Formula, Symmetry, Case, Theory, Result
Ca2Zr7O16, R-3, "V_{Ca}×, Ca-rich limit", r2SCAN meta-GGA, ΔM_tot 0.0 Bohr magnetons
MgHfO3, R3c, -, HSE06 hybrid DFT, theoretical smallest valence-to-conduction band separation at the same k-point 6.94 eV; theoretical band gap with SOC 6.90 eV
CaP3, C2/m, lattice fixed to that of BaP3, PET-OMat-S (machine-learned potential), lowest optical phonon frequency at Γ (imaginary shown as negative) -31.37 1/cm
Ca3InP3, Pnma, -, r²SCAN with spin–orbit coupling, "σ_a/τ (undoped, 600 K) 8.5e-06 ×10¹⁸ per Ω m s; σ_a/τ (undoped, 900 K) 0.0012 ×10¹⁸ per Ω m s; undoped electrical conductivity over relaxation time along the b axis at 600 K 3.1e-05 ×10¹⁸ per Ω m s; undoped electrical conductivity over relaxation time along the b axis at 900 K 0.0043 ×10¹⁸ per Ω m s; intrinsic c-axis conductivity normalised by the relaxation time τ at 600 K 5.3e-06 ×10¹⁸ per Ω m s; intrinsic c-axis conductivity normalised by the relaxation time τ at 900 K 0.00064 ×10¹⁸ per Ω m s"